Computed values

Compound	Space group	Functional	Remark	Result
ScRh4Cd3	No. 139	r2SCAN meta-GGA	-	unit cell volume 259.5 Å³; number of formula units Z 2
CaZn5	No. 191	r2SCAN meta-GGA	-	volume of the unit cell (Z = 1) 102.0 Å³
CuAg3	No. 187	EAM (force field)	-	unit-cell volume 64.33 Å³; number of formula units Z 1
ZnTe	No. 216	MS2	-	cell volume 223.0 Å³; number of atoms in the cell 8
Au4TeSe5	No. 87	BEEF-vdW	-	cell volume 452.2 Å³; number of atoms in the cell 20
orthorhombic ZnAs	-	HSE06+D3	-	unit cell volume 298.9 Å³; number of atoms in the cell 16
La2Pd	No. 166	r2SCAN meta-GGA	doubtful: it relaxed to a cell whose proportions differ from the given one's by over 8%	unit cell volume (hexagonal axes, 9 atoms) 295.5 Å³
Ga5Al3GeO14	No. 1	r2SCAN meta-GGA	-	unit cell volume (23 atoms) 213.9 Å³
SrLa2Nb2O9	No. 155	r2SCAN meta-GGA	-	unit-cell volume (hexagonal axes) 546.0 Å³; number of formula units Z 3
YNi3Mn2	No. 191	HSE06 hybrid DFT	-	cell volume V (6 atoms) 93.41 Å³
NaSCN	No. 29	GGA-PBEsol	-	unit cell volume (Z = 4) 287.0 Å³
SrCoO2F	No. 4	r2SCAN+U	-	volume of the conventional unit cell 147.0 Å³; number of formula units Z 2
W2NiRhB2	No. 31	r2SCAN meta-GGA	-	conventional cell volume 131.3 Å³; number of atoms in the cell 12
Sb3Te2S	P-3m1	r2SCAN+rVV10	-	unit cell volume (Z = 2) 363.4 Å³
Cu2CdGeS2Se2	Fmm2	r2SCAN meta-GGA	-	volume of the conventional unit cell (Z = 4) 683.8 Å³
WMo3S8	Pmm2	rev-vdW-DF2	-	cell volume 214.8 Å³; number of atoms in the cell 12